First-principles data

Formula, Space group, System, Functional, BEEF-vdW ensemble spread in ΔE_ads(OH) [eV], BEEF-vdW ensemble spread in ΔE_ads(OOH) [eV], Spread of the binding energy difference between adsorbed OH and OOH across the BEEF-vdW ensemble [eV]
PdSbO4, Cmmm, "(010) surface, slab: large", the study of adsorption in BEEF-vdW (on RPBE's structures), 0.21, 0.34, 0.16